{"compound": "zinc cobalt oxide Zn3CoO4", "space_group": "#31", "system": "at 300 kelvin", "method": "r2SCAN+U", "frequency ω at which the normalized cumulative κ_L of 100 nm grains reaches 50% [cm-1]": 104, "frequency ω at which the normalized cumulative κ_L of 100 nm grains reaches 90% [cm-1]": 194}
{"compound": "barium gallium telluride BaGa2Te4", "space_group": "#125", "method": "r²SCAN", "CBM effective mass [m_0]": 0.25}
{"compound": "Ba2Rh2In", "space_group": "C2/c", "method": "r²SCAN", "imaginary part of the interband dielectric function at 0.5 eV": 37, "imaginary part of the interband dielectric function at 0.75 eV": 29, "imaginary part of the interband dielectric function at 1 eV": 24, "imaginary part of the interband dielectric function at 1.25 eV": 23, "imaginary part of the interband dielectric function at 1.5 eV": 20, "imaginary part of the interband dielectric function at 2 eV": 18}
{"compound": "Pt5ZnTe", "space_group": "P4/mmm", "method": "r²SCAN", "Fermi-level density of states g(E_F) in the presence of SOC [per eV per atom]": 0.22}
{"compound": "nickel platinum silicide Ni5Pt2Si3", "space_group": "#36", "method": "r²SCAN", "resistivity–mean free path product along the worst axis [×10⁻¹⁶ Ω m²]": 23.7}
{"compound": "zirconium carbide Zr3C", "space_group": "#166", "method": "r²SCAN", "Drude plasma frequency in the a direction [eV]": 3.5, "c-axis plasma frequency [eV]": 3.5}
{"compound": "PbBAsO5", "space_group": "#144", "method": "r²SCAN", "root mean square atomic displacement (O, ∥ c, 298 K) [Å]": 0.101, "root mean square atomic displacement (O, ⊥ c, 298 K) [Å]": 0.123}
{"compound": "MgB2C2", "space_group": "#64", "system": "n-type carriers", "method": "r2SCAN+SOC", "remark": "The undoped crystal's own electrons and holes change the coefficient by 10 μV/K or more up to 10¹⁸ per cm³ at 900 K, and the second set's often at heavier doping and lower temperature too. Those values hang on the gap, and on giving electrons and holes the same relaxation time. r2SCAN usually makes a gap too narrow. HSE06 gives these bands a gap of 1.85 eV", "maximum power factor per unit relaxation time (PF/τ) for Seebeck magnitudes ≥ 100 μV/K at 300 K [×10¹⁰ W/(m K² s)]": 18}
{"compound": "SrLaMnRuO6", "space_group": "#7", "method": "r2SCAN+U", "mean Bader atomic volume of strontium [Å^3]": 15.6, "mean Bader atomic volume of lanthanum [Å^3]": 17.7, "mean Bader atomic volume of manganese [Å^3]": 8.8, "mean Bader atomic volume of ruthenium [Å^3]": 9.8, "mean Bader atomic volume of oxygen [Å^3]": 12.4}
{"compound": "C10H12CoN6O6", "space_group": "#15", "method": "r2SCAN+rVV10", "m_e* at 11° from the (100) plane normal [m_0]": 9.3, "m_e*[010] [m_0]": 13, "m_e* at 11° from c [m_0]": 33}
{"compound": "potassium zinc phosphide K4ZnP2", "space_group": "#166", "system": "at 300 kelvin", "method": "r2SCAN+rVV10", "κ_ph [W/mK]": 1.6, "κ_L (isotopically pure) [W/mK]": 1.6, "lattice thermal conductivity at a crystallite size of 100 nm [W/mK]": 1.2, "thermal diffusivity α (lattice only) [mm²/s]": 1.3, "C_V/V [MJ/(m³ K)]": 1.18, "anharmonic linewidth/frequency (heat-capacity-weighted, %)": 4.3}
{"compound": "cobalt niobium sulfide Co2Nb9S6", "space_group": "#189", "method": "r²SCAN", "calculated band gap [eV]": 0.00}